DFT results

1. TmTlTe2 (R-3m): r²SCAN+rVV10 formation energy -1.20 eV per atom
2. Y3Sb2Te (Immm), spin-orbit: if heavy: Ziman's formula (on r²SCAN's electron-phonon coupling, with PBEsol's spin-orbit correction) rise of the phonon-limited resistivity with temperature at 300 K in r2SCAN, with any correction for spin-orbit coupling 0.354 % per K